DFT results

Ta0.25Cr0.75 in Im-3m, random alloy
functional: DFT-r2SCAN
cell volume per atom: 14 Å3/atom

zinc blende GaAs, complex formed by a carbon-on-arsenic substitution and a nitrogen-on-arsenic substitution
functional: DFT-HSE06
remark: shallow levels aren't counted
sole stable charge state q: -1 e

calcium magnesium germanide CaMgGe in Pnma, nitrogen-on-germanium substitution, defect formation energy minimized over growth conditions
functional: r2SCAN with HSE06 band edges
remark: further charges may be stable
defect formation energy at the valence band maximum (q = +1): 1.73 eV
defect formation energy at the valence band maximum (q = 0): 1.73 eV
defect formation energy at the valence band maximum (q = -1): 2.24 eV

TaVPt2 in P4/mmm
functional: DFT-r2SCAN
distance between nearest platinum atoms: 2.75 angstrom
distance between the nearest tantalum and vanadium atoms: 2.75 angstrom

rubidium copper oxide Rb3Cu5O4 in P2_1/c
functional: DFT-r2SCAN
calculated minimum direct band gap: 1.84 eV

Y4As3Bi in Cmmm, cell parameters taken from Y4Sb3Bi
functional: r2SCAN+rVV10
calculated bandgap energy: 0.0 eV

titanium tantalum carbide TiTa2C3 in Immm, (011) surface, Ti termination above C
functional: DFT-r2SCAN
E_vac − EF: 3.2 eV

SrLaZn2Si2 in P-3m1
functional: HSE12s
calculated bandgap energy: 0.0 eV

Si2BO4N in P6_3/m
functional: DFT-HSE06
calculated minimum direct band gap: 6.60 eV

V5Pd intermetallic in Cmmm, under 3 GPa pressure
functional: r2SCAN+SOC
cell volume per atom: 13 Å3/atom

lithium zirconium chloride Li3ZrCl7 in Cm
functional: r2SCAN+rVV10
calculated bandgap energy: 3.7 eV

orthorhombic EuF3
functional: DFT-r2SCAN
net spin moment: 1.5 μ_B/atom

alpha-quartz GeO2 in P3_121, complex formed by a hafnium-on-germanium substitution and hydrogen in an interstitial position
functional: DFT-HSE06
defect magnetic moment μ in the q = +1 state: 0 Bohr magnetons

NbPd6In in P4/mmm
functional: DFT-r2SCAN
formation energy per atom: -0.5 eV per atom

HgCu2SiSe2S2 in Fmm2
functional: DFT-r2SCAN
formation energy per atom: -0.4 eV per atom

BN in P6_3/mmc, n-type carriers
functional: HSE06+SOC
(PF/τ)_max (300 K): 17 ×10¹⁰ W/(m K² s)
(PF/τ)_max (600 K): 50 ×10¹⁰ W/(m K² s)
(PF/τ)_max (900 K): 91 ×10¹⁰ W/(m K² s)

copper silver antimonide CuAgSb in I4/mmm
functional: DFT-r2SCAN
Fermi-level DOS projected onto Cu 3d orbitals (per eV per Cu atom): 0.12
Fermi-level DOS projected onto Ag 4d orbitals (per eV per Ag atom): 0.063
Fermi-level DOS projected onto Sb 5s orbitals (per eV per Sb atom): 0.041
Fermi-level DOS projected onto Sb 5p orbitals (per eV per Sb atom): 0.65

orthorhombic PbCsBr3
functional: r2SCANh+SOC
calculated direct band gap: 3.398 eV

niobium manganese carbide NbMn3C in P4/nmm
functional: DFT-r2SCAN
remark: the magnetic order is undecided
largest local moment: 3.56 Bohr magnetons
magnetisation μ0M: 0.00 T
spin polarization ratio at the Fermi energy (absolute value): 0.00 %

strontium uranium tin sulfide SrUSn2S6 in R3
functional: r2SCAN+rVV10
distance between the nearest uranium and sulfur atoms: 2.56 angstrom
distance between the nearest tin and sulfur atoms: 2.75 angstrom
distance between the nearest strontium and sulfur atoms: 2.92 angstrom

Mg4In3Ga2 intermetallic in C2/m
functional: DFT-r2SCAN
remark: metallic, and in good metals electrons carry most of the heat
Pugh's ratio B/G: 2.72
speed of longitudinal sound waves: 3.88 km s⁻¹
transverse wave speed cT: 1.93 km s⁻¹
Debye-averaged speed of sound: 2.16 km s⁻¹
ΘD: 230 K
theoretical minimum κL: 0.55 W m⁻¹ K⁻¹

Sc3HfNi4 intermetallic in I4/mmm
functional: DFT-r2SCAN
ε2 at 3 eV excluding the intraband (Drude) term: 12
ε2 at 5 eV excluding the intraband (Drude) term: 12

Ni2Rh4Pt3 intermetallic in C2/m
functional: DFT-r2SCAN
maximum ρλ over the transport axes: 9.40 ×10⁻¹⁶ Ω m²
transport spin polarisation: -18 %

orthorhombic SnZnN2 in Pna2_1, pair: Sn Zn
functional: PET-MAD, in a cluster expansion on structures that the potential relaxed and DFT didn't
order–disorder temperature TOD from a cluster expansion (CE) of ML-potential energies: 1940 K
complete disordering temperature (MLIP-based cluster expansion): 2000 K
proportion of antisites at 1000 K predicted by a cluster expansion of machine learning interatomic potential energies: 0.0 %
ordering energy ΔE_ord (CE trained on ML potential energies): 108 meV/atom